[r2SCAN+rVV10 with HSE06 band edges] Ag2SnTeS2 (space group Imm2), Te-site vacancy: ε(0/−1) − Ev = 0.76 eV, Ec − ε(0/−1) = 0.18 eV
[PBE0] ZrSiO4 (space group I41/amd), P on Si's site next to a vacancy of Si (remark: P_Si–v_Si(+1) can rearrange into a lower defect; the host may rearrange around P_Si–v_Si(+1); P_Si–v_Si can rearrange into a lower defect): ε(+1/0) − Ev = 2.30 eV
[PBE0] monoclinic ZrO2 (space group P21/c), F on O's site next to N on O's site: ε(+3/0) − Ev = 2.02 eV, ε(0/−1) − Ev = 5.60 eV
[DD-RSH-CAM] Ag2Zn3F8 (space group C2/m), interstitial H: ε(+1/−1) − Ev = 5.64 eV, Ec − ε(+1/−1) = 1.37 eV
[DFT-HSE06] AZTS (space group I-4), Sr substituting for Ag, direct coordinates 0 0.5 0.25, Wyckoff symbol 2c: ε(+1/0) − Ev = 1.61 eV, Ec − ε(+1/0) = 0.03 eV
[DFT-HSE06] cubic Y2O3 (space group Ia-3), Zn on Y's site, site 24d at 0.28 0 0.25 (remark: further charges may be stable): ε(+3/+2) − Ev = 0.39 eV, Ec − ε(+3/+2) = 5.27 eV, ε(+2/+1) − Ev = 0.60 eV, Ec − ε(+2/+1) = 5.05 eV, ε(+1/−1) − Ev = 1.15 eV, Ec − ε(+1/−1) = 4.50 eV
[PBE0] α-quartz SiO2 (space group P3221), interstitial H next to interstitial H (remark: H_i–H_i(+2) is lower with its parts further apart): ε(+2/0) − Ev = 3.09 eV
[DFT-HSE06] InGaN2 (space group I-42d), O on N's site: ε(+1/0) − Ev = 1.49 eV, Ec − ε(+1/0) = 0.01 eV
[r2SCAN with HSE06 band edges] YZnPO (space group R-3m), O on P's site (remark: further charges may be stable): ε(+1/−1) − Ev = 0.32 eV, Ec − ε(+1/−1) = 1.72 eV, ε(−1/−3) − Ev = 1.81 eV, Ec − ε(−1/−3) = 0.24 eV
[r2SCAN with HSE06 band edges] 15R-SiC (space group R3m), interstitial C: ε(+2/+1) − Ev = 0.95 eV, Ec − ε(+2/+1) = 1.91 eV, ε(+1/0) − Ev = 1.66 eV, Ec − ε(+1/0) = 1.20 eV, ε(0/−1) − Ev = 2.74 eV, Ec − ε(0/−1) = 0.11 eV
[DFT-HSE06] HgCd2S3 (space group Cmc2_1), S-site vacancy, 4a site at (0, 0.17, 0.62) (remark: further charges may be stable): ε(+2/0) − Ev = 1.00 eV, Ec − ε(+2/0) = 0.61 eV
[DFT-HSE06] TiGe2O6 (space group C2/c), interstitial Ti: ε(+4/+3) − Ev = 1.78 eV, Ec − ε(+4/+3) = 3.34 eV, ε(+3/+2) − Ev = 3.88 eV, Ec − ε(+3/+2) = 1.25 eV
[r2SCAN+rVV10 with HSE06 band edges] Bi2TeS2 (space group R3m), Te on the S site, 3a site at (0, 0, 0.83): ε(+2/0) − Ev = 0.23 eV, Ec − ε(+2/0) = 0.92 eV
[DD-RSH-CAM] IrAs3 (space group Im-3), O on As's site: ε(0/−1) − Ev = 0.00 eV, Ec − ε(0/−1) = 0.51 eV
[r2SCAN with HSE06 band edges] RbZnBe3F9 (space group P-6c2), Tb substituting for Zn (remark: 4f levels left out): ε(+1/0) − Ev = 6.58 eV, Ec − ε(+1/0) = 2.22 eV
[DFT-HSE06] CaGe4O9 (space group C2), Cr substituting for Ge, direct coordinates 0.22 0.29 0.32, Wyckoff symbol 4c: ε(+2/+1) − Ev = 1.50 eV, Ec − ε(+2/+1) = 3.66 eV, ε(+1/0) − Ev = 2.07 eV, Ec − ε(+1/0) = 3.09 eV, ε(0/−1) − Ev = 3.87 eV, Ec − ε(0/−1) = 1.30 eV
[DD-RSH-CAM] Ca2Ti3O8 (space group C2/m), Nb substituting for Ti, Wyck. 4h, x/a = 0, y/b = 0.27, z/c = 0.5 (remark: further charges may be stable): ε(+1/0) − Ev = 4.57 eV
[DFT-HSE06] BaTiO3 (space group C2221), Ti vacancy, site 8c at 0.02 0.33 0.85: ε(−2/−4) − Ev = 1.23 eV, Ec − ε(−2/−4) = 2.37 eV
[DFT-HSE06] ZnGa2GeN4 (space group I-42m), Al substituting for Zn: ε(+1/0) − Ev = 2.96 eV, Ec − ε(+1/0) = 0.03 eV
[r2SCAN with HSE06 band edges] monocalcium gallate (space group P2_1/c), Ca-site vacancy, 4e site (-0.0, 0.21, 0.13): ε(−1/−2) − Ev = 2.05 eV, Ec − ε(−1/−2) = 2.83 eV
[r2SCAN with HSE06 band edges] BN (space group F-43m), Si on N's site (remark: further charges may be stable): ε(0/−1) − Ev = 3.08 eV, Ec − ε(0/−1) = 2.71 eV
[r2SCAN with HSE06 band edges] Y(CN2)F (space group P2_1/m), H interstitial: ε(+1/−1) − Ev = 2.75 eV, Ec − ε(+1/−1) = 1.81 eV
[r2SCAN with HSE06 band edges] Pb2NbO2(SeO3)2Cl (space group P2_1), H interstitial: ε(+1/−1) − Ev = 2.93 eV, Ec − ε(+1/−1) = 0.66 eV
[DFT-r2SCAN] alpha-aluminum(III) oxide, vacancy–H complex (V_Al–H_i) (remark: the host may rearrange around v_Al–H_i(+1)): ε(+1/0) − Ev = 0.27 eV
[r2SCAN with HSE06 band edges] HgZnS2 (space group Pmn2_1), F substituting for S, 2a site at (0, 0.11, 0.61): ε(+1/−1) − Ev = 1.16 eV, Ec − ε(+1/−1) = 0.33 eV
[r2SCAN with HSE06 band edges] YAl3N4 (space group Cm), Sm substituting for Y (remark: 4f levels left out): ε(+1/0) − Ev = 0.37 eV, Ec − ε(+1/0) = 3.34 eV
[PBE0] zincite (zinc monoxide), Si–Si complex (Si_Zn–Si_Zn) (remark: Si_Zn–Si_Zn(+4) may not be converged; at or just beyond a band edge in HSE06): ε(+4/+2) − Ev = 2.92 eV, Ec − ε(+4/+2) = 0.30 eV
[r2SCAN+rVV10 with HSE06 band edges] Sc2GeTe4 (space group C2/m), Te on the Ge site (remark: further charges may be stable): ε(+2/0) − Ev = 0.36 eV, Ec − ε(+2/0) = 0.44 eV, ε(0/−2) − Ev = 0.55 eV, Ec − ε(0/−2) = 0.25 eV
[r2SCAN with HSE06 band edges] K4Er3ScO8 (space group R-3m), K-site vacancy, 3a site at (0, 0, 0) (remark: further charges may be stable; 4f levels left out): ε(0/−1) − Ev = 0.93 eV, Ec − ε(0/−1) = 4.57 eV
[r2SCAN with HSE06 band edges] W2O3(PO4)2 (space group Pnma), Cl on O's site, site 4c at 0.49 0.25 0.11 (remark: further charges may be stable): ε(+1/0) − Ev = 3.14 eV, Ec − ε(+1/0) = 0.82 eV
[r2SCAN with HSE06 band edges] Er3CuSnS7 (space group P6_3), Mg substituting for Cu (remark: further charges may be stable; 4f levels left out): ε(+1/−1) − Ev = 2.06 eV, Ec − ε(+1/−1) = 0.42 eV
[DFT-HSE06] Pa3Rh3Sb4 (space group I-43d), Ge on Sb's site: ε(0/−1) − Ev = 0.00 eV, Ec − ε(0/−1) = 0.91 eV